{"formula": "intermetallic SrCaZn2Bi4", "sg": "I4mm", "xc": "r²SCAN+rVV10", "bulk modulus [GPa]": 40}
{"formula": "AlB2-type tantalum diboride", "sg": "P6/mmm", "xc": "WC+SOC", "mean density of states in a window of roughly ±0.4 eV centred on E_F [states/eV per atom]": 0.332}